According to a fit to the RPA's screening (on r2SCAN's bands), orthorhombic Ca3InP3 (space group Pnma) has a screening wavenumber of 1.22 Å⁻¹.
According to r2SCAN meta-GGA, the vacancy-arsenic pair (v_Ge–As_Ge) in rutile germania (remark: As_Ge–v_Ge can rearrange into a lower defect; v_Ge(-4) may not be converged; v_Ge can rearrange into a lower defect) has an E_bind for As_Ge^{+1} + v_Ge^{-4} → (As_Ge–v_Ge)^{-3} (positive if bound) of 1.90 eV.
At the r2SCAN+rVV10 with HSE06 band edges level, Br on Te's site in InGa2Te3 (space group C2/m) (site 4i at 0.47 0 0.68) shows a (+1/-1) transition level above the valence band of 0.92 eV and a (+1/-1) transition level below the conduction band of 0.69 eV.
At the r2SCAN meta-GGA level, monoclinic scandium oxyfluoride (space group P21/c) shows an average Bader volume per Sc atom of 8.6 Å³, an average Bader volume per O atom of 14.5 Å³ and an average Bader volume per F atom of 13.8 Å³.